DFT results

At the r2SCAN+rVV10 level, ZnYCl<sub>5</sub> in C2/c shows a unit cell volume of 740.3 Å³ and a number of atoms in the cell of 28.
According to PBEsol+D3(BJ), LiSnAs in P63mc has a cell volume V of 121.2 Å³ and a number of atoms in the cell of 6.
According to LAK, Zn<sub>4</sub>KP<sub>3</sub> in R-3m has a unit-cell volume (hexagonal axes) of 493.4 Å³ and a number of formula units Z of 3.
According to r2SCAN+rVV10, KAg2SbS3 in P-1 has a volume of the conventional unit cell of 679.0 Å³ and a number of formula units Z of 4.
At the r2SCAN level, SrPdIn2 in Cmcm shows a volume of the unit cell (Z = 4) of 395.5 Å³ and a volume per atom of 24.72 Å³.
At the r2SCANh level, SnIn<sub>2</sub>ZnO<sub>6</sub> in Ibca shows a unit cell volume of 980.8 Å³ and a number of formula units Z of 8.
According to PBEsol, Hf2CoCu3Al2 in P3m1 has a volume of the conventional unit cell (Z = 1) of 116.5 Å³.
According to r2SCAN, SnIrCoTi in F-43m has a unit cell volume (16 atoms) of 243.0 Å³ and a volume per atom of 15.19 Å³.